DFT results

r²SCAN gives a-Al₂O₃ with a crystalline Mo₃NbN₄ overlayer, with 7 interfacial O atoms per nm² (remark: a learned potential made the glass; this method failed its lab check) an effective gate work function φm,eff of 4.291 eV.